With hybrid DFT (HSE06), we obtain for CrS (P63/mmc) (on the lattice of CrSe) (remark: without LO-TO splitting) a highest zone-center phonon of 243 cm⁻¹.

With PET-OMAD-S (machine-learned potential), we obtain for In$_6$PSb$_5$ (Pmm2) (remark: without LO-TO splitting) a highest zone-center phonon of 294 cm⁻¹.

Calculations on GeIrSr$_2$ (Amm2) with DFT (PBEsol) (remark: without LO-TO splitting) yield a highest zone-center phonon of 253 cm⁻¹.

With DFT (r2SCAN), we obtain for Br4InKRb2 (P2/m, no. 10) (uniaxial strain ∥ [001]: +2%, transverse dimensions constant) (remark: without LO-TO splitting) a highest zone-center phonon of 117 cm⁻¹.

Calculations on BiSe$_3$Y (P2$_1$/m) with r2SCAN+rVV10 (remark: without LO-TO splitting) yield a highest zone-center phonon of 213 cm⁻¹.

Calculations on AgHg$_2$InS$_4$ (I-42m) (uniaxially strained by +1% along [001]) with DFT (PBEsol) (remark: without LO-TO splitting) yield a highest zone-center phonon of 297 cm⁻¹.

Calculations on GdO$_4$Sb (P2/c) with DFT (PBEsol) (remark: without LO-TO splitting) yield a highest zone-center phonon of 706 cm⁻¹.

Calculations on telluronevskite (Bi$_3$Se$_2$Te) with r2SCAN+rVV10 (remark: without LO-TO splitting) yield a highest zone-center phonon of 166 cm⁻¹.